Calculated properties

Task: estimate the r2SCAN meta-GGA result for Mg2Ni3Zn (R-3m, #166).
Answer: states at the Fermi level 0.73 per eV per atom

Task: estimate the r2SCAN+rVV10 result for Ac4AuI5 (C2/m, #12).
Answer: states at the Fermi level 0.38 per eV per atom

Task: estimate the r2SCAN meta-GGA result for TiNbRh2 (P4/mmm, #123).
Answer: states at the Fermi level 0.40 per eV per atom

Task: estimate the r2SCAN meta-GGA result for Pd8Pt2Bi (C2/m, #12).
Answer: states at the Fermi level 1.10 per eV per atom

Q: What does r2SCAN meta-GGA give for W3B2 (P4/mbm, #127)?
A: The states at the Fermi level is 0.40 per eV per atom.

Task: estimate the r2SCAN+rVV10 result for NbS2 (R-3m).
Answer: states at the Fermi level 0.64 per eV per atom

Q: What does r2SCAN meta-GGA give for Ti2NbC2 (C2/c, #15)?
A: The states at the Fermi level is 0.45 per eV per atom.

Q: What does r2SCAN meta-GGA give for Zr2IrPt3Si4 (P-4m2)?
A: The states at the Fermi level is 0.16 per eV per atom.

Task: estimate the r2SCAN meta-GGA result for ZrNiZn2 (F-43m, #216).
Answer: states at the Fermi level 0.37 per eV per atom

Q: What does r2SCAN meta-GGA give for Sr3Ga4Al2 (C2/m)?
A: The states at the Fermi level is 0.36 per eV per atom.

Q: What does r2SCAN meta-GGA give for Ti2VPd9 (P4/mmm, #123)?
A: The states at the Fermi level is 0.26 per eV per atom.

Task: estimate the r2SCAN meta-GGA result for SrMg2Ag3 (P6/mmm, #191).
Answer: states at the Fermi level 0.41 per eV per atom

Q: What does r2SCAN meta-GGA give for Ti3MoC4 (I4/mmm, #139)?
A: The states at the Fermi level is 0.28 per eV per atom.

Q: What does r2SCAN+U+rVV10 give for CsFe2SnCl8 (C2/m, #12)?
A: The states at the Fermi level is 0.67 per eV per atom.

Q: What does r2SCAN meta-GGA give for Sr2MgIn4Al3 (P-4m2, #115)?
A: The states at the Fermi level is 0.22 per eV per atom.

Q: What does r2SCAN meta-GGA give for Mg4RuPtSi2 (P-6m2, #187)?
A: The states at the Fermi level is 0.18 per eV per atom.

Q: What does r2SCAN meta-GGA give for YIrSn2 (Cmcm, #63)?
A: The states at the Fermi level is 0.41 per eV per atom.

Task: estimate the r2SCAN meta-GGA result for Pd3RhTe6 (R3, #146).
Answer: states at the Fermi level 0.56 per eV per atom

Task: estimate the r2SCAN meta-GGA result for MoCrSi4 (C2/m).
Answer: states at the Fermi level 0.070 per eV per atom

Task: estimate the r2SCAN meta-GGA result for YSc2S (R3m, #160).
Answer: states at the Fermi level 0.43 per eV per atom

Task: estimate the r2SCAN meta-GGA result for Ni2PdP (Cmcm, #63).
Answer: states at the Fermi level 0.41 per eV per atom

Task: estimate the r2SCAN meta-GGA result for SrZnAl2 (Cmcm, #63).
Answer: states at the Fermi level 0.30 per eV per atom

Q: What does r2SCAN meta-GGA give for Sc2Cu3Ga5 (Cmc2_1, #36)?
A: The states at the Fermi level is 0.36 per eV per atom.

Task: estimate the r2SCAN meta-GGA result for Y5Sc4 (I4/mmm, #139).
Answer: states at the Fermi level 1.18 per eV per atom

Q: What does r2SCAN meta-GGA give for Ca2Pt2Ag (C2/c)?
A: The states at the Fermi level is 0.29 per eV per atom.

Task: estimate the r2SCAN meta-GGA result for ScNiRh4In2 (P4/mmm).
Answer: states at the Fermi level 0.27 per eV per atom

Task: estimate the r2SCAN meta-GGA result for Sc2Mn2Ge2C (C2/m).
Answer: states at the Fermi level 0.43 per eV per atom

Task: estimate the r2SCAN meta-GGA result for La4Ir2Zn (Cm, #8).
Answer: states at the Fermi level 0.74 per eV per atom

Task: estimate the r2SCAN meta-GGA result for SrZrNbIr2 (I-4m2, #119).
Answer: states at the Fermi level 0.55 per eV per atom

Task: estimate the r2SCAN meta-GGA result for Sc12MgNi6 (Im-3, #204).
Answer: states at the Fermi level 1.23 per eV per atom

Q: What does r2SCAN meta-GGA give for La15Ge9O (P6_3mc, #186)?
A: The states at the Fermi level is 0.58 per eV per atom.

Task: estimate the r2SCAN+rVV10 result for La5Sn2OSe (P4/mmm, #123).
Answer: states at the Fermi level 0.61 per eV per atom